Calculated properties

Calculations on substitutional Sn on the Sb site in monoclinic YSbSe3 (P2_1/m, No. 11) (growth conditions giving the lowest defect formation energy) with r2SCAN+rVV10 with HSE06 band edges yield a formation energy (charge +1, Fermi level at VBM) of 0.32 eV, a formation energy (charge 0, Fermi level at VBM) of 0.44 eV and a formation energy (charge -1, Fermi level at VBM) of 0.76 eV.

With r2SCAN+rVV10 with HSE06 band edges, we obtain for a vacancy on the Se sublattice in monoclinic Zn3Te2Se (Cc, No. 9) (growth conditions giving the lowest defect formation energy) a formation energy (charge -4, Fermi level at VBM) of 10.75 eV.